DFT results

When hexagonal AlAuSe2 (space group #194) is calculated with SevenNet-0 (machine-learned potential), the cell volume is 192.2 Å³ and the number of atoms in the cell is 8.